Simulation summary

formula	space group	functional	mean distance from the Be site to its 6 nearest neighbours [Å]
monoclinic beryllium lead tin telluride BePb2SnTe4	P2/m, #10	r²SCAN	2.887